formula  symmetry  method  remark  result
Nd(S₂O₇)(HSO₄)  P2₁/c  r²SCAN shifted to the HSE06 gap  4f levels left out  E_onset (direct absorption, α = 1/μm) 7.59 eV; calculated optical absorption onset relative to Eg 0.11 eV; E_onset (direct absorption, α = 10/μm) 7.84 eV; direct absorption coefficient at 589 nm 0.00 per μm; photovoltaic efficiency limit of a 0.5 μm film from direct optical transitions 0.0 %
FePtPaO₆ (iron platinum protactinium oxide)  P-31c  r²SCAN+U shifted to the HSE06 gap  -  E_onset (direct absorption, α = 1/μm) 2.95 eV; calculated optical absorption onset relative to Eg 0.12 eV; E_onset (direct absorption, α = 10/μm) 3.25 eV; direct absorption coefficient at 589 nm 0.00 per μm; photovoltaic efficiency limit of a 0.5 μm film from direct optical transitions 5.5 %
C₁₉H₂₄Cl₂N₂O₉  P1  r²SCAN+rVV10 shifted to the HSE06 gap  -  E_onset (direct absorption, α = 1/μm) 3.93 eV; calculated optical absorption onset relative to Eg 0.17 eV; E_onset (direct absorption, α = 10/μm) 4.02 eV; direct absorption coefficient at 589 nm 0.00 per μm; photovoltaic efficiency limit of a 0.5 μm film from direct optical transitions 0.1 %
GeVF4  Pmn21  r²SCAN+U shifted to the HSE06 gap  -  E_onset (direct absorption, α = 1/μm) 3.38 eV; calculated optical absorption onset relative to Eg 0.27 eV; E_onset (direct absorption, α = 10/μm) 5.76 eV; direct absorption coefficient at 589 nm 0.00 per μm; photovoltaic efficiency limit of a 0.5 μm film from direct optical transitions 1.9 %
Mg₃₀NiFeO₃₂ (magnesium nickel iron oxide)  P4/mmm  r²SCAN+U shifted to the HSE06 gap  -  E_onset (direct absorption, α = 1/μm) 4.38 eV; calculated optical absorption onset relative to Eg 0.86 eV; direct absorption coefficient at 589 nm 0.00 per μm; photovoltaic efficiency limit of a 0.5 μm film from direct optical transitions 0.0 %
CsSrHoCl₆ (cesium strontium holmium chloride)  P312  r²SCAN+rVV10 shifted to the HSE06 gap  4f levels left out  E_onset (direct absorption, α = 1/μm) 7.06 eV; calculated optical absorption onset relative to Eg 0.05 eV; E_onset (direct absorption, α = 10/μm) 7.17 eV; direct absorption coefficient at 589 nm 0.00 per μm; photovoltaic efficiency limit of a 0.5 μm film from direct optical transitions 0.0 %
SrMg(SO₄)₂  R-3  r²SCAN shifted to the HSE06 gap  -  E_onset (direct absorption, α = 1/μm) 8.98 eV; calculated optical absorption onset relative to Eg 0.76 eV; E_onset (direct absorption, α = 10/μm) 9.10 eV; direct absorption coefficient at 589 nm 0.00 per μm; photovoltaic efficiency limit of a 0.5 μm film from direct optical transitions 0.0 %
Rb₃AgS₂ (rubidium silver sulfide)  Ibam  r²SCAN+rVV10 shifted to the HSE06 gap  -  E_onset (direct absorption, α = 1/μm) 3.67 eV; calculated optical absorption onset relative to Eg 0.78 eV; E_onset (direct absorption, α = 10/μm) 4.04 eV; direct absorption coefficient at 589 nm 0.00 per μm; photovoltaic efficiency limit of a 0.5 μm film from direct optical transitions 1.0 %
Sc(OH)₂Cl  P2₁/m  r²SCAN+rVV10 shifted to the HSE06 gap  -  E_onset (direct absorption, α = 1/μm) 5.53 eV; calculated optical absorption onset relative to Eg 0.42 eV; E_onset (direct absorption, α = 10/μm) 6.34 eV; direct absorption coefficient at 589 nm 0.00 per μm; photovoltaic efficiency limit of a 0.5 μm film from direct optical transitions 0.0 %
Fr₂KH₃ (francium potassium hydride)  Immm  r²SCAN+rVV10 shifted to the HSE06 gap  -  E_onset (direct absorption, α = 1/μm) 3.16 eV; calculated optical absorption onset relative to Eg 0.07 eV; E_onset (direct absorption, α = 10/μm) 3.67 eV; direct absorption coefficient at 589 nm 0.00 per μm; photovoltaic efficiency limit of a 0.5 μm film from direct optical transitions 3.0 %
Ba2EuI6  P-62m  r²SCAN+rVV10 shifted to the HSE06 gap  -  E_onset (direct absorption, α = 1/μm) 4.08 eV; calculated optical absorption onset relative to Eg 1.29 eV; E_onset (direct absorption, α = 10/μm) 6.49 eV; direct absorption coefficient at 589 nm 0.00 per μm; photovoltaic efficiency limit of a 0.5 μm film from direct optical transitions 1.4 %